Calculated properties

According to hybrid DFT (HSE06), Hg7Ag2 in P-31m has a volume of the conventional unit cell (Z = 1) of 204.5 Å³.
At the DFT (r2SCAN) level, RbCuZrTe₃ in Cmcm shows a volume of the conventional unit cell (Z = 4) of 749.3 Å³.
According to GFN1-xTB (tight binding), cubic gallium(III) arsenide has a volume of the conventional unit cell of 192.7 Å³ and a number of formula units Z of 4.
According to DFT (LDA), CdI2-type magnesium iodide has a volume of the conventional unit cell of 94.36 Å³ and a number of atoms in the cell of 3.
According to r2SCAN+rVV10, Cd₂Hg₂ZnSe₅ in R3m has a volume of the conventional unit cell (hexagonal axes) of 821.8 Å³ and a number of formula units Z of 3.
According to PET-OMAD-S (machine-learned potential), ZnSiBi₂ in I-42d has a volume of the conventional unit cell (Z = 4) of 481.8 Å³ and a volume per atom of 30.11 Å³.
According to MACE-MPA-0 (machine-learned potential), Ge₂Bi₂SeTe₄ in Cm has a volume of the conventional unit cell (Z = 2) of 595.8 Å³ and a volume per atom of 33.10 Å³.
According to rev-vdW-DF2, BeCu₂SnSeS₃ in P1 has a volume of the conventional unit cell of 154.2 Å³, a number of formula units Z of 1 and a volume per atom of 19.28 Å³.